According to mBEEF, Li1 Os1 Pb1 Ta1 (space group F-43m) has a unit-cell volume (Z = 4) of 254.7 Å³ and a volume per atom of 15.92 Å³.

According to r²SCAN, As1 Sc4 Sn1 Te2 (space group P2/m) has a unit cell volume (Z = 1) of 194.8 Å³ and a volume per atom of 24.35 Å³.

According to GGA-PBEsol, Cd1 Zr3 (space group Pm-3m) has a unit cell volume (Z = 1) of 84.81 Å³.

At the r²SCAN level, Ba2YGaTe5 (space group Cmc21) shows a conventional cell volume (Z = 4) of 1308 Å³.

At the GGA-PBEsol level, Mn1 Ni1 Ta1 Ti1 (space group F-43m) shows a cell volume V of 215.1 Å³ and a number of atoms in the cell of 16.

At the r2SCAN+rVV10 level, Th2GeN2Te2 (space group R-3m) shows a volume of the unit cell (hexagonal axes) of 484.7 Å³ and a number of atoms in the cell of 21.

According to GGA-PBEsol, Gd2S3 (space group Pnma) has a unit-cell volume (20 atoms) of 425.0 Å³.

According to r2SCAN+U, Ca1 Fe2 La1 O6 (space group Pmn2_1) has a conventional cell volume of 230.2 Å³ and a number of atoms in the cell of 20.

According to TM, Pb1 Si1 Zn1 (space group F-43m) has a volume of the unit cell (Z = 4) of 270.9 Å³.

At the GGA-PBEsol level, Co3 Fe3 Hf4 Mn2 (space group C2/m) shows a conventional cell volume of 320.2 Å³ and a number of formula units Z of 2.

At the LDA level, As1 Cu1 N2 (space group I-42d) shows a conventional cell volume (16 atoms) of 173.1 Å³.

According to r²SCAN, Ac2 Cu1 Sb1 Te5 (space group Pnma) has a unit-cell volume of 1176 Å³, a number of formula units Z of 4 and a volume per atom of 32.67 Å³.

At the GGA-PBEsol level, As1 Ga3 P2 (space group Cc) shows a unit cell volume of 501.3 Å³ and a number of atoms in the cell of 24.

According to r²SCAN, Ge1 Pd1 Ru1 (space group F-43m) has a cell volume V (Z = 4) of 190.1 Å³ and a volume per atom of 15.84 Å³.

According to PET-OMat-S (machine-learned potential), In2 S1 Te1 (space group Ima2) has a cell volume V of 490.5 Å³ and a number of formula units Z of 4.

At the HSE06 level, Cd1 In2 Se2 Te2 (space group C2) shows a unit cell volume of 463.3 Å³, a number of atoms in the cell of 14 and a volume per atom of 33.09 Å³.

At the GGA-PBEsol level, Ca1 K2 O4 Ti1 (space group Pmm2) shows a volume of the unit cell (Z = 1) of 110.9 Å³.

At the r2SCAN+rVV10 level, Ni1 Rh2 Zn4 (space group I4/mmm) shows a unit cell volume (14 atoms) of 195.6 Å³ and a volume per atom of 13.97 Å³.

At the LDA level, rock-salt CaO shows a unit cell volume (8 atoms) of 104.5 Å³.

According to HSE06, double perovskite LiLa2RuO6 has a volume of the unit cell of 246.8 Å³ and a number of formula units Z of 2.

At the sX-LDA level, Rh3 Sb1 (space group Pm-3m) shows a unit cell volume (4 atoms) of 57.60 Å³.

At the GGA-PBEsol level, Sc3C2F (space group P-3m1) shows a volume of the unit cell (6 atoms) of 77.03 Å³ and a volume per atom of 12.84 Å³.

At the HSE06 level, Bi1 Br6 Cs2 K1 (space group Fm-3m) shows a unit-cell volume (40 atoms) of 1724 Å³.

According to r²SCAN, Li8 O1 Se3 (space group Pm-3m) has a unit-cell volume of 181.5 Å³, a number of formula units Z of 1 and a volume per atom of 15.12 Å³.

At the r²SCAN level, Cs1 Pd2 Si2 (space group I4/mmm) shows a cell volume V (10 atoms) of 253.2 Å³ and a volume per atom of 25.32 Å³.

At the r²SCAN level, B5 Be1 Zr3 (space group R32) shows a unit cell volume (hexagonal axes, 27 atoms) of 289.4 Å³.

According to MACE-MPA-0 (machine-learned potential), Ge7 Si1 (space group Pmm2) has a unit cell volume of 183.2 Å³ and a number of formula units Z of 1.

At the r²SCAN level, C1 N1 Sb2 Zr4 (space group P-3m1) shows a cell volume V of 142.2 Å³ and a number of formula units Z of 1.

At the LDA level, wurtzite BeO (space group P63mc) shows a volume of the unit cell (Z = 2) of 26.53 Å³.

At the GGA-PBEsol level, monoclinic BaBiO3 (space group C2/m) shows a volume of the conventional unit cell of 327.7 Å³ and a number of atoms in the cell of 20.

At the HSE06+D3 level, C36H30Se6 (space group P-1) shows a cell volume V of 825.2 Å³ and a number of atoms in the cell of 72.

At the GGA-PBEsol level, Sn (space group Fm-3m) shows a volume of the unit cell of 106.4 Å³, a number of atoms in the cell of 4 and a volume per atom of 26.60 Å³.